Compound; Symmetry; Method; Result
Cu4Th2Sr2Si; P-3m1; r2SCAN; "cell volume V 237.9 Å³; number of atoms in the cell 9"
WO3; P4/nmm; SevenNet-0 (machine-learned potential); cell volume (Z = 2) 115.6 Å³
Zn2CdMg2Se5; I-4m2; SevenNet-0 (machine-learned potential); "conventional cell volume 523.3 Å³; number of formula units Z 2"
AlNiPtMg; F-43m; PBEsol; unit cell volume (16 atoms) 218.8 Å³
Ga2CrMn; Fm-3m; PBE; "conventional cell volume 215.9 Å³; number of formula units Z 4; volume per atom 13.49 Å³"
antimony orthophosphate (SbPO4); P21/m; r2SCAN; "unit-cell volume (Z = 2) 167.8 Å³; volume per atom 13.98 Å³"
Zn2MgN2; I-4m2; HSE06; cell volume (Z = 2) 156.0 Å³
Cd2Na3AsO6; C2/m; r2SCAN; "volume of the unit cell 286.3 Å³; number of atoms in the cell 24"
MoVF8; P-1; r2SCAN+U+rVV10; "cell volume 281.4 Å³; number of formula units Z 2; volume per atom 14.07 Å³"
LiBa3N; P63/mmc; r2SCAN+rVV10; "cell volume V (10 atoms) 400.5 Å³; volume per atom 40.05 Å³"
magnesium fluorotitanate (MgTiF6); R-3; revPBE0+SOC; "cell volume (hexagonal axes, 24 atoms) 350.0 Å³; volume per atom 14.58 Å³"
InAu2AgSb2; Cmcm; r2SCAN+rVV10; "cell volume 551.0 Å³; number of formula units Z 4"
Sr2BN2Cl; Pnma; r2SCAN+rVV10; "cell volume V 472.1 Å³; number of atoms in the cell 24"
GaFeMnW; P-43m; PBEsol; "conventional cell volume 197.5 Å³; number of formula units Z 4"
HfRu2IrO8; P2/m; SevenNet-l3i5 (machine-learned potential); unit cell volume (12 atoms) 135.6 Å³
Zn2MgO3; Immm; HSE06; "conventional cell volume 115.3 Å³; number of formula units Z 2"
D03 Fe3Co; Fm-3m; r2SCAN; "unit cell volume 182.9 Å³; number of formula units Z 4; volume per atom 11.43 Å³"
TiAuIn2; P4/mmm; LDA; "cell volume V (4 atoms) 72.79 Å³; volume per atom 18.20 Å³"
Ba2NaNCl2; P-3m1; PBEsol; "unit cell volume 151.3 Å³; number of formula units Z 1; volume per atom 25.22 Å³"
elemental rubidium (Rb); Im-3m; optB88-vdW; "cell volume V 142.6 Å³; number of atoms in the cell 2"
Cd4TeS3; P-43m; r2SCAN+rVV10; unit cell volume (8 atoms) 217.8 Å³
C14H24Pb2; C2/m; rVV10; "unit cell volume 873.9 Å³; number of atoms in the cell 80"
Ra2CdWO6; Fm-3m; HSE06; "volume of the unit cell 602.0 Å³; number of formula units Z 4"
BaMg2SbBi; P3m1; WC; "unit-cell volume 163.2 Å³; number of atoms in the cell 5"